According to r²SCAN+rVV10, the lanthanum copper gallium selenide LaCu₂GaSe₄ (I4̄2m) has a total spin moment of 0.00 μB per formula unit.
According to r²SCAN, Y2Pt2Pb (P4/mbm) has a total spin moment of 0.00 μB per formula unit.
At the r²SCAN level, the sodium yttrium telluride NaY₂Te₃ (Immm) shows a total spin moment of 0.00 μB per formula unit.
According to r²SCAN, CaSc3Ge4 (Pmm2) has a total spin moment of 0.00 μB per formula unit.
At the rSCAN level, MnAl (Pm-3m) (remark: another spin order may be lower) shows a total spin moment of 3.16 μB per formula unit.
According to r²SCAN, intermetallic ScFe (C2/m) (remark: the magnetic order is undecided) has a total spin moment of 1.7 μB per formula unit.
At the HSE level, Ruddlesden–Popper SrGd₂Fe₂O₇ (P4₂/mnm) shows a total spin moment of 0.00 μB per formula unit.
At the r²SCAN level, the calcium yttrium aluminum silicide CaYAlSi₂ (Pnma) shows a total spin moment of 0.00 μB per formula unit.
At the r²SCAN+rVV10 level, MoO3 (P21) shows a total spin moment of 0.00 μB per formula unit.
At the r²SCAN level, NbVMn (Imma) shows a total spin moment of 0.00 μB per formula unit.
According to GGA-PBEsol, the manganese zinc selenide MnZnSe₂ (P3̄m1) (remark: another spin order may be lower) has a total spin moment of 4.81 μB per formula unit.
At the r²SCAN level, intermetallic MnAu₄Mg₃ (I4/mmm) (remark: another spin order may be lower) shows a total spin moment of 4.36 μB per formula unit.
According to r²SCAN, Hf₂SiN (P6₃/mmc) has a total spin moment of 0.00 μB per formula unit.
According to DFT-LDA, CdP₂O₆ (cadmium metaphosphate) (I4̄) has a total spin moment of 0.00 μB per formula unit.
At the OFR2 level, Ni7Hg (Fm-3m) (remark: another spin order may be lower) shows a total spin moment of 3.50 μB per formula unit.
At the r²SCAN+rVV10 level, intermetallic Mg₇Ti (Fm3̄m) (remark: other calculations of this phase find no net moment) shows a total spin moment of 2.04 μB per formula unit.
At the GGA-PBE level, LuScBr3Cl3 (R3) shows a total spin moment of 0.00 μB per formula unit.
At the optB86b-vdW level, HfCr3N2 (P4mm) (remark: doubtful; another spin order may be lower) shows a total spin moment of 2.60 μB per formula unit.
According to r²SCAN+D4, BiSbTeS₂ (P2₁/c) has a total spin moment of 0.00 μB per formula unit.
According to r²SCAN+rVV10, YSb3S6 (P21/m) has a total spin moment of 0.00 μB per formula unit.
According to r²SCAN+rVV10, CuBS₂ (Pna2₁) has a total spin moment of 0.00 μB per formula unit.
According to r²SCAN+U, the lead zinc neptunium oxide Pb₂ZnNpO₆ (P2₁/c) has a total spin moment of 0.00 μB per formula unit.
At the r²SCAN+rVV10 level, the rubidium lithium europium iodide Rb₂LiEuI₆ (Fm3̄m) shows a total spin moment of 6.03 μB per formula unit.
At the r²SCANh level, the lithium thallium niobium oxide Li₃TlNb₈O₂₂ (P1) shows a total spin moment of 0.00 μB per formula unit.
At the r²SCAN+rVV10 level, CsPO₃ (cesium metaphosphate) (P2₁/c) shows a total spin moment of 0.00 μB per formula unit.
According to r²SCAN, Sr₂Fe(CN)₂ (I4/mmm) has a total spin moment of 1.99 μB per formula unit.
At the r²SCAN level, the ruthenium tantalum oxide RuTaO₄ (I4₁md) shows a total spin moment of 1.00 μB per formula unit.
According to r²SCAN+rVV10, O1-CoO2 (P-3m1) (remark: the magnetic order is undecided) has a total spin moment of 0.00 μB per formula unit.
At the r²SCAN level, intermetallic NiRhPd₂ (P4/mmm) shows a total spin moment of 2.83 μB per formula unit.
According to r²SCAN+rVV10, the actinium manganese oxide Ac₂MnO₄ (I4/mmm) has a total spin moment of 0.00 μB per formula unit.
At the r²SCAN level, intermetallic Pa₂Ta₄Al₇ (R3̄m) shows a total spin moment of 2.42 μB per formula unit.
According to GGA-PBE, Fe2W (P63/mmc) (remark: doubtful) has a total spin moment of 1.19 μB per formula unit.